DFT results

Within r2SCAN+U+V (U and V by linear response), MgVO3 (space group Cmcm, no. 63) (element: V) is found to have a largest moment of an atom by r2SCAN+U+V of 0.75 μB.